Calculated properties

- ZrTi$_{3}$Cu$_{2}$Au$_{6}$ in I4mm: PBEsol+DMFT γ$_{el}$ 32.28 mJ/(mol K²)
- CuSn with iron occupying 3 out of 10 copper sites and indium occupying 5 out of 10 tin sites: r²SCAN (remark: it fails the test of stability) relative volume of formation -2.57 %, formation enthalpy 0.0597 eV/atom, formation energy relative to competing phases 0.091 eV/atom
- a-Al$_{2}$O$_{3}$-TiO$_{2}$-La$_{2}$O$_{3}$ (molar ratio 69.3:24.6:6.1): r2SCAN+rVV10 (remark: a learned potential made the glass) vibrational contribution to the entropy at room temperature 1.74 k_B per atom, zero-point energy (ZPE) 86.1 meV per atom
- Sr$_{4}$Pt$_{3}$Cu in Pmm2: r²SCAN energy above hull (E$_{hull}$) 16 meV per atom, cohesive energy 4.23 eV per atom, DOS at E$_{F}$ 0.28 per eV per atom, Sommerfeld parameter γ from the bare DOS at E$_{F}$ 5.28 mJ/(mol K²), density 7.76 g/cm3, formation energy per atom including spin-orbit coupling -0.670 eV per atom